DFT results

BeO(10-10)/TiN(100) was studied in r2SCAN+rVV10 (remark: this method missed its lab check), where its static dielectric constant ε⊥ of the film perpendicular to its plane equals 6.71. LaOF(001)/TaC(100) was studied in r2SCAN+rVV10 (remark: this method missed its lab check), where its static dielectric constant ε⊥ of the film perpendicular to its plane equals 10.7.